First-principles data

r2SCAN shifted to the HSE06 gap gives the ruthenium titanium germanide Ru2TiGe (Fm-3m) an absorption coefficient at 589 nm from direct transitions of 26 per μm and a theoretical maximum power conversion efficiency of a 0.5 μm thick solar cell from direct absorption of 19.7 %.

r2SCAN shifted to the HSE06 gap predicts that Ca3YAs3 (P213) has an absorption coefficient at 589 nm from direct transitions of 8.7 per μm and a theoretical maximum power conversion efficiency of a 0.5 μm thick solar cell from direct absorption of 26.8 %.

r2SCAN shifted to the HSE06 gap gives the Zr-Cr-Ru-Al compound ZrCrRuAl (F-43m) an absorption coefficient at 589 nm from direct transitions of 53 per μm and a theoretical maximum power conversion efficiency of a 0.5 μm thick solar cell from direct absorption of 22.1 %.

r2SCAN shifted to the HSE06 gap predicts that Ba2AlRuO6 (Fm-3m) has an absorption coefficient at 589 nm from direct transitions of 0.00 per μm and a theoretical maximum power conversion efficiency of a 0.5 μm thick solar cell from direct absorption of 9.3 %.

r2SCAN+rVV10 shifted to the HSE06 gap predicts that the potassium bismuth telluride K3BiTe3 (P213) has an absorption coefficient at 589 nm from direct transitions of 0.00 per μm and a theoretical maximum power conversion efficiency of a 0.5 μm thick solar cell from direct absorption of 18.4 %.

r2SCAN shifted to the HSE06 gap + SOC predicts that the thallium tantalum selenide Tl3TaSe4 (I-43m) has an absorption coefficient at 589 nm from direct transitions of 0.00 per μm and a theoretical maximum power conversion efficiency of a 0.5 μm thick solar cell from direct absorption of 11.7 %.

r2SCAN shifted to the HSE06 gap predicts that the erbium copper antimonide Er3Cu3Sb4 (I-43d) has an absorption coefficient at 589 nm from direct transitions of 56 per μm and a theoretical maximum power conversion efficiency of a 0.5 μm thick solar cell from direct absorption of 18.6 %.

r2SCAN+rVV10 shifted to the HSE06 gap gives the francium rhenium iodide Fr2ReI6 (Fm-3m) an absorption coefficient at 589 nm from direct transitions of 0.00 per μm and a theoretical maximum power conversion efficiency of a 0.5 μm thick solar cell from direct absorption of 13.7 %.